Reported measurements

- Al65Cu20Ru15 (icosahedral quasicrystal, Mackay-type): Sommerfeld coefficient (measured) 0.06 ×10⁻⁴ k_B/K per atom